lithium zinc silicate in Pmn21, #31 by r²SCAN -> cell volume (Z = 2) 161.0 Å³
AgRhCuSi in F-43m, #216 by PET-MAD-S 1.6 (machine-learned potential) -> cell volume (16 atoms) 215.4 Å³
Fe2Pd3Pt2 in C2/m by r²SCAN -> cell volume (Z = 2) 203.0 Å³, volume per atom 14.50 Å³
Au5InBi in P4/mmm by r²SCAN -> cell volume 147.1 Å³, number of atoms in the cell 7, volume per atom 21.01 Å³